Calculated properties

## GdMnCl6 (space group C2)
HSE06 results
magnitude of the largest Gd magnetic moment within atomic spheres: 6.95 μ_B
magnitude of the largest Mn magnetic moment within atomic spheres: 3.73 μ_B